crystal & space group & case & functional & remark & result \\
\hline
Pb$_2$CdO$_2$Br$_2$ & C2/m & - & r²SCAN+rVV10 & - & specific heat at constant volume at 298 K 0.224 J/g·K \\
NiSi/GaSb(001) interface & - & - & r²SCAN with HSE06 band edges & this method failed a lab check: a barrier's change between two contacts on one III–V crystal; this method failed a lab check: a barrier's change between two nitrides or other such compounds on Si or Ge & Φ$_{Bn}$ 0.455 eV; Φ$_{Bp}$ 0.0821 eV \\
lead titanium oxide Pb$_3$TiO$_5$ & P2$_1$ & - & DFT-r2SCAN & - & volume per atom 18.1 Å³ per atom \\
Y5CoPd4 & P4/mmm & on the lattice of Y5CoAg4 & PBEsol+DMFT & - & max. long-lived d moment (PM state) 0.838 Bohr magnetons; largest instantaneous d-electron local moment 1.645 Bohr magnetons; mass enhancement m*/m 1.608 \\
InSnTe & R-3m & electrons & HSE06 with spin–orbit coupling & - & Seebeck coefficient (1e+18 cm⁻³ doping, 900 K) -127 uV/K; Seebeck coefficient (1e+19 cm⁻³ doping, 900 K) -178 uV/K; Seebeck coefficient (1e+20 cm⁻³ doping, 900 K) -159 uV/K \\
zinc tin sulfide ZnSnS$_3$ & R$\bar{3}$ & - & HSE06+D3(BJ) & - & softest optical mode frequency at q = 0 (negative if unstable) 59.29 1/cm \\
Ca3HfNb3N8 & R-3m & - & DFT-r2SCAN & - & Ca 3d partial density of states at the Fermi level per eV per Ca atom 0.14; Hf 5d partial density of states at the Fermi level per eV per Hf atom 0.060; Nb 4d partial density of states at the Fermi level per eV per Nb atom 0.43; N 2p partial density of states at the Fermi level per eV per N atom 0.071 \\
neptunium iodide NpI$_3$ & P6$_3$/m & - & TASK & not the ground state & maximum local spin moment 4.079 Bohr magnetons \\
V2Cr3 & I4/mmm & +1% biaxial strain in the (110) plane, other dimensions held & DFT-PBEsol & - & softest optical mode frequency at q = 0 (negative if unstable) 131.3 1/cm \\
GeAt$_4$O$_{12}$ & P$\bar{1}$ & O self-interstitial (O$_\text{i}$), chemical potentials set by the host's decomposition products & r²SCAN with HSE06 band edges & - & formation energy E$_f$ of the defect with charge 0 for a Fermi level at the top of the valence band 1.67 eV; formation energy E$_f$ of the defect with charge -1 for a Fermi level at the top of the valence band 3.64 eV; formation energy E$_f$ of the defect with charge -2 for a Fermi level at the top of the valence band 4.97 eV \\
SiTe2 & Ibam & - & r²SCAN and r²SCAN+rVV10 & - & maximum polar LO phonon wavenumber 391 1/cm \\
La$_6$Sb$_3$As$_2$Te & C2/m & - & DFT (LDA) & - & DOS within ~0.4 eV of E$_F$ 0.246 states/eV per atom \\
intermetallic Mg$_5$Bi & R32 & - & DFT-r2SCAN & - & imaginary part of the dielectric constant due to interband transitions at 0.5 eV 131; imaginary part of the dielectric constant due to interband transitions at 0.75 eV 68; imaginary part of the dielectric constant due to interband transitions at 1 eV 54; imaginary part of the dielectric constant due to interband transitions at 1.25 eV 53; imaginary part of the dielectric constant due to interband transitions at 1.5 eV 52; imaginary part of the dielectric constant due to interband transitions at 2 eV 19 \\
tetragonal YOF & - & vanadium dopant on an Y site & DD-RSH-CAM & - & charge-state transition level (−1/−2) referenced to the VBM 7.58 eV; charge-state transition level (−2/−3) referenced to the VBM 7.84 eV; charge-state transition level (−2/−3) under the CBM 0.57 eV; charge-state transition level (−3/−4) referenced to the VBM 7.90 eV; charge-state transition level (−3/−4) under the CBM 0.50 eV \\
intermetallic La$_8$Co$_3$Rh$_2$ & C2/m & - & DFT-r2SCAN & - & number of electrons in occupied 5d states per La atom 2.2; centroid of the occupied La 5d PDOS (E$_F$ = 0) -1.83 eV; number of electrons in occupied 4f states per La atom 0.2; centroid of the occupied La 4f PDOS (E$_F$ = 0) -1.64 eV; number of electrons in occupied 3d states per Co atom 8.0; centroid of the occupied Co 3d PDOS (E$_F$ = 0) -1.53 eV \\
manganese tin ruthenium oxide MnSnRuO$_6$ & P4$_2$nm & - & r²SCAN+U & - & electron density-of-states effective mass 3.3 m0; effective DOS N$_c$ (T = 300 K) 1.5e+20 per cm³; energy distance to the next-lowest conduction band with the same spin orientation 0.18 eV; E$_{CBM}$(opposite spin) − E$_{CBM}$ 1.13 eV; effective hole mass 1.4 m0; density of states effective mass of holes 3.1 m0 \\
copper cadmium scandium telluride CuCd$_2$ScTe$_4$ & Fmm2 & - & B3PW91 & - & calculated E$_g$ 2.46 eV \\
Al$_{0.75}$Ga$_{0.25}$N–In$_{0.0625}$Al$_{0.25}$Ga$_{0.6875}$N heterointerface, pseudomorphic on GaN(0001) & - & - & HSE06 with spin–orbit coupling & - & ΔE$_c$ (In$_{0.0625}$Al$_{0.25}$Ga$_{0.6875}$N relative to Al$_{0.75}$Ga$_{0.25}$N) -0.804 eV; calculated bandgap of Al$_{0.75}$Ga$_{0.25}$N 4.54 eV; calculated bandgap of In$_{0.0625}$Al$_{0.25}$Ga$_{0.6875}$N 3.47 eV \\
zirconium copper oxide Zr$_4$CuO$_2$ & Cmcm & - & DFT-r2SCAN & - & average partial charge on zirconium by Bader partitioning 1.22 e; average partial charge on copper by Bader partitioning -1.82 e; average partial charge on oxygen by Bader partitioning -1.52 e \\
KGeVS$_3$ & P2$_1$/m & - & DFT-r2SCAN & - & electron effective mass m* 4.20 m0 \\
C$_9$H$_7$N$_3$O & C2/c & - & r²SCAN+rVV10 & - & electron density-of-states effective mass 5.3 m0; effective DOS N$_c$ (T = 300 K) 3.1e+20 per cm³; CB1–CB2 separation 0.00 eV; effective hole mass 26 m0; density of states effective mass of holes 15 m0; valence-band effective DOS at 300 K 1.5e+21 per cm³ \\
mercury gallium protactinium chloride HgGaPaCl$_6$ & P$\bar{3}$1c & - & r²SCAN+rVV10 & - & enthalpy of formation -1.54 eV/atom \\
delafossite CuInO$_2$ & R$\bar{3}$m & Mg dopant on an In site (Mg$_\text{In}$) & r²SCAN with HSE06 band edges & - & unpaired electron count at charge 0 1; unpaired electron count at charge -1 0.00 \\
barium ytterbium zinc oxide Ba$_5$Yb$_8$Zn$_4$O$_{21}$ & I4/m & - & DFT-r2SCAN & - & number of electrons in occupied 5p states per Ba atom 5.8; occupied Ba 5p band center relative to the valence band maximum -11.25 eV; number of electrons in occupied 5d states per Yb atom 1.3; occupied Yb 5d band center relative to the valence band maximum -3.13 eV; number of electrons in occupied 4f states per Yb atom 13.1; occupied Yb 4f band center relative to the valence band maximum -1.51 eV \\